Ba3Sc2ZrO9 [P-3m1]
functional: DFT-r2SCAN
zz component of the Sc electric-field-gradient tensor in its principal axis system: 0.03 ×10²¹ V/m²
zz component of the Zr electric-field-gradient tensor in its principal axis system: -0.70 ×10²¹ V/m²
(V_xx − V_yy)/V_zz at the Zr site: 0.00
magnitude of the Zr quadrupole coupling constant: 2.96 MHz
Zr NQR frequency ν_NQR (highest line): 0.889 MHz

monoclinic Rb2PbBi2 [C2/m]
functional: r2SCAN+rVV10
zz component of the Pb electric-field-gradient tensor in its principal axis system: -12.3 ×10²¹ V/m²
(V_xx − V_yy)/V_zz at the Pb site: 0.75